formula; space group; method; onset temperature of dynamic stability by SCPH using a PBEsol-corrected machine-learning potential [K]; lowest static phonon frequency among modes that double the unit cell at room temperature from SCPH using a potential corrected to PBEsol [cm^-1]; static frequency of the lowest zone-centre optic mode at room temperature from SCPH using a potential corrected to PBEsol [cm^-1]; lowest static phonon frequency in the superlattice at room temperature (SCPH, PBEsol-corrected potential) [cm^-1]; phonon entropy S_ph (300 K, SCPH, PBEsol-corrected machine-learning force field) [J/(mol K)]; vibrational Helmholtz free energy F_vib at room temperature from SCPH calculations with a PBEsol-corrected interatomic potential [meV atom⁻¹]
samarium(III) nitride (SmN); Fm-3m, no. 225; self-consistent phonons (a learned potential corrected by PBEsol, on DFT's structure as the potential relaxed it when warm); 0.0; 99; 134; 62; 51.4; 8.3